| compound | space group | theory | result |
|---|---|---|---|
| trigonal tin(IV) oxide | P3₂21 | SevenNet-l3i5 (machine-learned potential) | volume of the unit cell 162.1 Å³; number of atoms in the cell 9; volume per atom 18.01 Å³ |
| rhombohedral HgPbTe₂ | R3m | r²SCAN+D3(BJ) | unit cell volume (hexagonal axes) 459.0 Å³; number of atoms in the cell 12; volume per atom 38.25 Å³ |
| cubic NbHfSrNaO₆ | F-43m | DFT-r2SCAN | unit-cell volume (Z = 4) 526.8 Å³ |
| rhombohedral Pd₇Mn | R-3m | DFT-PBEsol | unit-cell volume (hexagonal axes) 346.9 Å³; number of formula units Z 3 |
| orthorhombic Ni₂La₃Ge₂ | Immm | optPBE-vdW | volume of the conventional unit cell 336.7 Å³; number of formula units Z 2 |
| tetragonal Ag₃AuCa | I4mm | DFT-HSE06 | volume of the unit cell 221.4 Å³; number of atoms in the cell 10 |
| β-gallium mononitride | - | DFT-PBEsol | unit cell volume 91.02 Å³; number of formula units Z 4; volume per atom 11.38 Å³ |
| YCd2 | P6/mmm | PET-MAD-S 1.6 (machine-learned potential) | unit cell volume (3 atoms) 72.51 Å³; volume per atom 24.17 Å³ |